Formula  Symmetry  Case  experiment  Functional  Remark  Result
Ra2MgCl6  P21/c  -  -  r²SCAN+rVV10  -  isochoric heat capacity (50 K) 87.3 J/(mol K); isochoric heat capacity (100 K) 154.8 J/(mol K); isochoric heat capacity (200 K) 200.7 J/(mol K); isochoric heat capacity (298 K) 212.4 J/(mol K); isochoric heat capacity (600 K) 221.4 J/(mol K); isochoric heat capacity (1000 K) 223.2 J/(mol K)
amorphous Si18Sb19Te63  -  -  -  r²SCAN+rVV10  a learned potential made the glass  vibrational entropy at 300 K 5.46 k_B per atom; zero-point energy 24.4 meV/atom
Ca3NF3  Pm-3m  -  -  DFT-r2SCAN  -  isochoric heat capacity (50 K) 21.7 J/(mol K); isochoric heat capacity (100 K) 73.5 J/(mol K); isochoric heat capacity (200 K) 131.6 J/(mol K); isochoric heat capacity (298 K) 151.9 J/(mol K); isochoric heat capacity (600 K) 168.7 J/(mol K); isochoric heat capacity (1000 K) 172.2 J/(mol K)
Cs3PaU2Se6  C2/m  -  -  r²SCAN+rVV10  -  energy above hull 0.0 meV/atom; cohesive energy 4.72 eV/atom; states at Fermi level 0.45 per eV per atom; unenhanced Sommerfeld coefficient 12.7 mJ/(mol K²); density 6.62 g/cm³; formation energy with spin-orbit coupling -1.589 eV/atom
gamma-SeO2  Pmc21  -  SeO2 (tetragonal, P42/mbc): heat capacity 58.1 J/(mol K) (298.15 K)  r²SCAN+rVV10  -  isochoric heat capacity (50 K) 13.5 J/(mol K); isochoric heat capacity (100 K) 28.5 J/(mol K); isochoric heat capacity (200 K) 46.5 J/(mol K); isochoric heat capacity (298 K) 56.4 J/(mol K); isochoric heat capacity (600 K) 68.4 J/(mol K); isochoric heat capacity (1000 K) 72.3 J/(mol K)
PdAuSn (110)  I4mm  7.5 Å film  -  PBEsol+DMFT  -  electronic heat capacity coefficient γ 2.574 mJ/(mol K²)
Cs2LiTlBr5  Cmc21  -  -  r²SCAN+rVV10  -  energy above hull 97 meV/atom; cohesive energy 2.91 eV/atom; states at Fermi level 0.09 per eV per atom; unenhanced Sommerfeld coefficient 1.89 mJ/(mol K²); density 4.47 g/cm³; formation energy with spin-orbit coupling -1.458 eV/atom
RhZn3  I4/mmm  -  -  DFT-r2SCAN  -  energy above hull 22 meV/atom; cohesive energy 2.83 eV/atom; states at Fermi level 0.31 per eV per atom; unenhanced Sommerfeld coefficient 2.88 mJ/(mol K²); density 9.22 g/cm³
Ca2Au3In4Ge2  Cmmm  -  -  DFT-r2SCAN  -  energy above hull 28 meV/atom; cohesive energy 3.40 eV/atom; states at Fermi level 0.36 per eV per atom; unenhanced Sommerfeld coefficient 9.2 mJ/(mol K²); density 8.21 g/cm³; formation energy with spin-orbit coupling -0.528 eV/atom
Sr3MgPd8  R3m  -  -  DFT-r2SCAN  -  energy above hull 59 meV/atom; cohesive energy 3.91 eV/atom; states at Fermi level 0.59 per eV per atom; unenhanced Sommerfeld coefficient 16.6 mJ/(mol K²); density 8.11 g/cm³
BaRhPdAl5  Imm2  -  -  DFT-r2SCAN  -  energy above hull 23 meV/atom; cohesive energy 4.36 eV/atom; states at Fermi level 0.37 per eV per atom; unenhanced Sommerfeld coefficient 7.04 mJ/(mol K²); density 5.05 g/cm³
VTe2  P63mc  +2.25% biaxial strain in the (0001) plane  -  PBEsol+DMFT  -  electronic heat capacity coefficient γ 16.779 mJ/(mol K²)
Nb2MnRu  Fm-3m  -  -  PBEsol+DMFT  -  electronic heat capacity coefficient γ 18.632 mJ/(mol K²)
Ca4Mg4Fe3H22  P-43m  -  -  DFT-r2SCAN  -  isochoric heat capacity (50 K) 53 J/(mol K); isochoric heat capacity (100 K) 158 J/(mol K); isochoric heat capacity (200 K) 287 J/(mol K); isochoric heat capacity (298 K) 380 J/(mol K); isochoric heat capacity (600 K) 587 J/(mol K); isochoric heat capacity (1000 K) 710 J/(mol K)
Ta4Cu3  P6/mmm  -  -  DFT-r2SCAN  -  energy above hull 25 meV/atom; cohesive energy 6.20 eV/atom; states at Fermi level 0.68 per eV per atom; unenhanced Sommerfeld coefficient 11.20 mJ/(mol K²); density 14.33 g/cm³; formation energy with spin-orbit coupling 0.020 eV/atom
K2Pu2TiS6  C2/m  -  -  r²SCAN+rVV10  -  energy above hull 48 meV/atom; cohesive energy 4.77 eV/atom; states at Fermi level 0.02 per eV per atom; unenhanced Sommerfeld coefficient 0.7 mJ/(mol K²); density 4.60 g/cm³; formation energy with spin-orbit coupling -1.799 eV/atom